Calculated properties

Calculations on trigonal Ge31Si (P3m1, #156) (carriers: holes) with HSE06 yield a hole mass m_h along the lowest-mass direction with the HSE06 hybrid functional of 0.37 m_e, a maximum effective mass of holes over all directions with the HSE06 hybrid functional of 0.44 m_e, an assured DOS mass m_d* for holes from HSE06 of 0.43 m_e, a p-type Fermi surface complexity factor calculated with the HSE06 hybrid functional of 1.2, an assured HSE06 complexity factor for holes of 1.2 and a minimum same-k energy spacing between the topmost valence band and the next near the valence band maximum in HSE06 of 0.00 eV.